Calculated properties

HfCa₂S₄ (I4/mmm, No. 139)
functional: PBEsol
lowest zone-centre optic mode frequency (negative when imaginary): -115.6 1/cm

CoSr₂O₃Cl (P2₁/m, No. 11)
functional: r²SCAN+U
d(log moment)/d(log volume): 0.15
inverse volume compressibility: 65.7 GPa

TiIn₂O₅ (Cmcm, No. 63)
functional: r2SCAN
average Bader charge of In: 1.99 e
average Bader charge of Ti: 2.36 e
average Bader charge of O: -1.27 e

Sr3CoTaO7 (Aea2)
functional: r²SCAN+U
formation energy per atom: -2.89 eV atom⁻¹

amorphous Ta0.7Zr0.3O2.35 on SiGe
functional: dielectric-dependent PBE0
remark: a learned potential made the glass; this method failed its lab check
theoretical gate dielectric bandgap: 5.543 eV

pyrophanite (TiMnO₃) (R-3, No. 148), u: 2.0, j: 0.76, double counting: following, bands: pbesol, kelvin: 600
functional: PBEsol+DMFT at 600 K with U = 2 eV and J = 0.76 eV
share of the density of states projected onto magnetic ions at the poorer gap edge in dynamical mean-field theory (0 if there is no gap or a wide band sets it): 11 %

UCuCsTe₃ (Cmcm, No. 63)
functional: r²SCAN+rVV10
Cu–Te nearest-neighbor distance: 2.61 Å
U–Te nearest-neighbor distance: 3.02 Å
Cs–Te nearest-neighbor distance: 3.78 Å

GaPdMg₂Ba (P4/mmm, No. 123)
functional: r2SCAN
formation energy per atom: -0.41 eV atom⁻¹

amorphous Ge13Sb5Te71.3Se10.7
functional: a learned potential
density: 5.409 g cm⁻³
number density of atoms: 28.330 atoms/nm³
mean number of nearest neighbours per atom: 2.557

ZnAgMgSr (R3m, No. 160)
functional: r2SCAN
modulus of rigidity: 16.9 GPa
modulus of elasticity in tension: 43.9 GPa
negative ratio of transverse to axial strain: 0.30
density: 4.56 g cm⁻³
inverse volume compressibility: 33.9 GPa
elastic anisotropy index Aᵁ: 0.94

TiS₂ (I4₁/amd, No. 141), Fe replacing Ti (FeTi), on 1 of 8 sublattice sites
functional: r2SCAN
energy of substitution: 3.94 eV

TiV₃P₆O₂₄ (R3, No. 146)
functional: r²SCAN+U
average Bader volume of Ti: 6.7 Å³
average Bader volume of V: 6.3 Å³
average Bader volume of P: 2.8 Å³
average Bader volume of O: 15.6 Å³

RhRb₂CsO₄ (I-4m2, No. 119)
functional: HSE06
theoretical band-gap energy: 1.31 eV

MgSn2As2 (R-3m)
functional: r²SCAN+rVV10
remark: metallic, and in good metals electrons carry most of the heat
K/μ: 1.68
speed of sound (longitudinal): 4.15 km s⁻¹
transverse sound velocity: 2.39 km s⁻¹
Debye sound velocity vD: 2.65 km s⁻¹
Debye temperature: 275 K
κ_min: 0.60 W/(m K)

SnSCNF (Pnma, No. 62), n-type carriers
functional: HSE06 + SOC
S at carrier concentration 1e+18 cm⁻³ and T = 300 K: -637 μV K⁻¹
S at carrier concentration 1e+19 cm⁻³ and T = 300 K: -438 μV K⁻¹
S at carrier concentration 1e+20 cm⁻³ and T = 300 K: -240 μV K⁻¹
S at carrier concentration 1e+21 cm⁻³ and T = 300 K: -54 μV K⁻¹

C2/c SrSiO3(11-1) on R-3m NaYS2(10-11)
functional: r²SCAN+rVV10
work of interfacial separation: 0.71 J m⁻²
shortest interatomic distance across the interface: 2.19 Å
interface dipole: 0.20 eV

C10H12CdN10O12 (P-1)
functional: r²SCAN+rVV10
cadmium electric field gradient (Vzz): 9.55 ×10²¹ V/m²
Cd-site field-gradient asymmetry parameter: 0.30

Hf3Zr5O15 (P1)
functional: r2SCAN
incompressibility: 169 GPa

amorphous Se₂₆Si₂₃Te₅₁
functional: r²SCAN+rVV10
remark: a learned potential made the glass
density: 4.48 g cm⁻³

SrCs₂P₂O₇ (C2/c, No. 15)
functional: r2SCAN
Fröhlich polaron constant α of conduction electrons: 3.49
electron polaron binding energy Ep: 140 meV
polaron effective mass m*p (electron): 1.0 mₑ
hole Fröhlich coupling constant: 14.1
average energy of the polar longitudinal-optic modes: 38 meV

CaLa2InN (P4/mmm)
functional: r²SCAN+rVV10
calcium electric field gradient (Vzz): -5.90 ×10²¹ V/m²
Ca-site field-gradient asymmetry parameter: 0.00
magnitude of CQ(Ca): 5.82 MHz
max. NQR freq. (Ca): 1.25 MHz
lanthanum electric field gradient (Vzz): -24.4 ×10²¹ V/m²
La-site field-gradient asymmetry parameter: 0.18

Pt₃Y₅ (P6₃/mcm, No. 193)
functional: r2SCAN
ρλ along the worst axis: 29.8 ×10⁻¹⁶ Ω m²

MgHoDyS₄ (Imma, No. 74)
functional: r²SCAN shifted to the HSE06 gap
remark: 4f levels left out
theoretical absorption onset relative to the band gap: 0.75 eV
threshold energy for direct absorption of 10 per micrometer: 3.84 eV
α_direct at λ = 589 nm: 0.00 per μm
theoretical maximum power conversion efficiency of a 0.5 μm thick solar cell from direct absorption: 1.5 %

Zn₁₅Ag₂Mg₂ (R-3m, No. 166)
functional: r2SCAN
minimum Zn–Zn interatomic distance: 2.52 Å
Ag–Zn nearest-neighbor distance: 2.67 Å
Mg–Ag nearest-neighbor distance: 3.01 Å

Sr₃BaTe₄ (Pm-3m, No. 221)
functional: r²SCAN+rVV10
electron occupation of the 5p subshell per barium atom: 6.0
occupied Ba 5p band centre relative to the VBM: -12.36 eV
electron occupation of the 5s subshell per tellurium atom: 1.8
occupied Te 5s band centre relative to the VBM: -9.60 eV
electron occupation of the 5p subshell per tellurium atom: 5.4
occupied Te 5p band centre relative to the VBM: -1.22 eV

Rh3V2O10 (P42/mnm), double counting: following, bands: r2scan, kelvin: 600
functional: r²SCAN+DMFT at 600 K, paramagnetic
PM-state E_gap (DMFT): 0.0 eV

elpasolite EuLiCs₂Cl₆, 151Eu Mössbauer spectrum
functional: r²SCAN+rVV10
Eu Mössbauer shift δ (w.r.t. EuF₃): 0.6 mm/s

TaIrSn (F-43m)
functional: HSE06
cell volume per atom: 19.6 A^3/atom

cubic La₂O₃ (Ia-3, No. 206), O monovacancy (VO)
functional: HSE06
(+2/+1) defect level above the top of the valence band: 3.08 eV
(+2/+1) defect level below the bottom of the conduction band: 1.86 eV
(+1/0) defect level above the top of the valence band: 4.19 eV
(+1/0) defect level below the bottom of the conduction band: 0.76 eV
(0/-1) defect level above the top of the valence band: 4.56 eV
(0/-1) defect level below the bottom of the conduction band: 0.38 eV

Au₂S (P4/nmm, No. 129)
functional: r²SCAN+rVV10
reflectance at 450 nm: 33 %
reflectance at 550 nm: 32 %
reflectance at 633 nm: 35 %
reflectance at 650 nm: 36 %

CuPbAg₂F₈ (P-1, No. 2)
functional: r2SCAN
hole effective mass along a direction 2° from [10−1]: 1.6 mₑ
hole effective mass along a direction 25° from [101]: 5.6 mₑ
hole effective mass mh* at 3° from the b* axis: 19 mₑ

Sc2C (P-3m1), +0.5% biaxial strain in the (0001) plane
functional: WC
theoretical band-gap energy: 0.00 eV